With r2SCAN, we obtain for ZrPd8Cu2 [C2/m, No. 12] a plasma energy ħω_p of 3.34 eV, an RMS Fermi velocity of 3.78 ×10⁵ m/s, a product of electrical resistivity ρ and carrier mean free path λ of 20.3 ×10⁻¹⁶ Ω m², a plasma frequency along the direction where it is lowest of 3.12 eV, a ħω_p (max) of 3.63 eV and a resistivity × MFP along the best axis of 17.9 ×10⁻¹⁶ Ω m².
With r2SCAN, we obtain for MgHfCu2 [Fm-3m, No. 225] a plasma energy ħω_p of 5.14 eV, an RMS Fermi velocity of 6.22 ×10⁵ m/s and a product of electrical resistivity ρ and carrier mean free path λ of 12.3 ×10⁻¹⁶ Ω m².
Calculations on ZnNiTe [R3m, No. 160] with r2SCAN+rVV10 yield a plasma energy ħω_p of 3.75 eV, an RMS Fermi velocity of 4.33 ×10⁵ m/s, a product of electrical resistivity ρ and carrier mean free path λ of 15.9 ×10⁻¹⁶ Ω m², a plasma frequency along the direction where it is lowest of 1.42 eV, a ħω_p (max) of 4.48 eV and a resistivity × MFP along the best axis of 11.3 ×10⁻¹⁶ Ω m².
Calculations on MnRuSi2 [Pmma, No. 51] with r2SCAN yield a plasma energy ħω_p of 5.21 eV, an RMS Fermi velocity of 5.40 ×10⁵ m/s, a product of electrical resistivity ρ and carrier mean free path λ of 11.1 ×10⁻¹⁶ Ω m², a plasma frequency along the direction where it is lowest of 4.14 eV, a ħω_p (max) of 5.87 eV and a resistivity × MFP along the best axis of 8.52 ×10⁻¹⁶ Ω m².
With r2SCAN+rVV10, we obtain for K2CuCrSe4 [Fddd, No. 70] a plasma energy ħω_p of 1.20 eV, an RMS Fermi velocity of 1.83 ×10⁵ m/s, a product of electrical resistivity ρ and carrier mean free path λ of 68.8 ×10⁻¹⁶ Ω m², a plasma frequency along the direction where it is lowest of 0.27 eV, a ħω_p (max) of 1.76 eV and a resistivity × MFP along the best axis of 32.5 ×10⁻¹⁶ Ω m².
Calculations on Sc2RuPt [P4/mmm, No. 123] with r2SCAN yield a plasma energy ħω_p of 4.72 eV, an RMS Fermi velocity of 7.73 ×10⁵ m/s, a product of electrical resistivity ρ and carrier mean free path λ of 17.6 ×10⁻¹⁶ Ω m², a plasma frequency along the direction where it is lowest of 4.14 eV, a ħω_p (max) of 5.71 eV and a resistivity × MFP along the best axis of 12.5 ×10⁻¹⁶ Ω m².
Calculations on La3NiGa3 [C2/m, No. 12] with r2SCAN yield a plasma energy ħω_p of 2.16 eV, an RMS Fermi velocity of 2.39 ×10⁵ m/s, a product of electrical resistivity ρ and carrier mean free path λ of 27.5 ×10⁻¹⁶ Ω m², a plasma frequency along the direction where it is lowest of 1.93 eV, a ħω_p (max) of 2.27 eV and a resistivity × MFP along the best axis of 24.6 ×10⁻¹⁶ Ω m².
Calculations on Pd6Cu5Ag [Cmmm, No. 65] with r2SCAN yield a plasma energy ħω_p of 6.27 eV, an RMS Fermi velocity of 6.78 ×10⁵ m/s, a product of electrical resistivity ρ and carrier mean free path λ of 9.42 ×10⁻¹⁶ Ω m², a plasma frequency along the direction where it is lowest of 5.95 eV, a ħω_p (max) of 6.47 eV and a resistivity × MFP along the best axis of 8.41 ×10⁻¹⁶ Ω m².
Calculations on La2MgIrO6 [R-3, No. 148] with r2SCAN yield a plasma energy ħω_p of 0.49 eV, an RMS Fermi velocity of 0.87 ×10⁵ m/s, a product of electrical resistivity ρ and carrier mean free path λ of 191 ×10⁻¹⁶ Ω m², a plasma frequency along the direction where it is lowest of 0.47 eV, a ħω_p (max) of 0.52 eV and a resistivity × MFP along the best axis of 171 ×10⁻¹⁶ Ω m².
Calculations on K6InO4 [P63mc] with r2SCAN yield a plasma energy ħω_p of 1.35 eV, an RMS Fermi velocity of 4.42 ×10⁵ m/s, a product of electrical resistivity ρ and carrier mean free path λ of 126 ×10⁻¹⁶ Ω m², a plasma frequency along the direction where it is lowest of 0.50 eV, a ħω_p (max) of 2.23 eV and a resistivity × MFP along the best axis of 48.0 ×10⁻¹⁶ Ω m².
Calculations on Pd2Cu2Zn3 [C2/m, No. 12] with r2SCAN yield a plasma energy ħω_p of 7.73 eV, an RMS Fermi velocity of 10.8 ×10⁵ m/s, a product of electrical resistivity ρ and carrier mean free path λ of 9.03 ×10⁻¹⁶ Ω m², a plasma frequency along the direction where it is lowest of 6.78 eV, a ħω_p (max) of 8.65 eV and a resistivity × MFP along the best axis of 7.43 ×10⁻¹⁶ Ω m².
Calculations on Ba2AuZrTe5 [Cmc21, No. 36] with r2SCAN+rVV10 yield a plasma energy ħω_p of 1.58 eV, an RMS Fermi velocity of 2.81 ×10⁵ m/s, a product of electrical resistivity ρ and carrier mean free path λ of 59.8 ×10⁻¹⁶ Ω m², a plasma frequency along the direction where it is lowest of 0.87 eV, a ħω_p (max) of 2.22 eV and a resistivity × MFP along the best axis of 33.5 ×10⁻¹⁶ Ω m².
With r2SCAN, we obtain for Co8Zn [I4/mmm, No. 139] a plasma energy ħω_p of 6.18 eV, an RMS Fermi velocity of 5.15 ×10⁵ m/s, a product of electrical resistivity ρ and carrier mean free path λ of 8.73 ×10⁻¹⁶ Ω m², a plasma frequency along the direction where it is lowest of 6.12 eV, a ħω_p (max) of 6.30 eV and a resistivity × MFP along the best axis of 6.35 ×10⁻¹⁶ Ω m².
With r2SCAN, we obtain for SrPt2ZnIn [I-4m2] a plasma energy ħω_p of 5.59 eV, an RMS Fermi velocity of 8.17 ×10⁵ m/s, a product of electrical resistivity ρ and carrier mean free path λ of 13.5 ×10⁻¹⁶ Ω m², a plasma frequency along the direction where it is lowest of 5.50 eV, a ħω_p (max) of 5.78 eV and a resistivity × MFP along the best axis of 13.3 ×10⁻¹⁶ Ω m².
Calculations on Hf3Ti2Zn [Cmmm, No. 65] with r2SCAN yield a plasma energy ħω_p of 2.17 eV, an RMS Fermi velocity of 1.94 ×10⁵ m/s, a product of electrical resistivity ρ and carrier mean free path λ of 22.0 ×10⁻¹⁶ Ω m², a plasma frequency along the direction where it is lowest of 1.13 eV, a ħω_p (max) of 2.67 eV and a resistivity × MFP along the best axis of 14.0 ×10⁻¹⁶ Ω m².
Calculations on LaBi2F11 [Ibam, No. 72] with r2SCAN yield a plasma energy ħω_p of 0.77 eV, an RMS Fermi velocity of 2.26 ×10⁵ m/s, a product of electrical resistivity ρ and carrier mean free path λ of 199 ×10⁻¹⁶ Ω m², a plasma frequency along the direction where it is lowest of 0.33 eV, a ħω_p (max) of 1.20 eV and a resistivity × MFP along the best axis of 89.9 ×10⁻¹⁶ Ω m².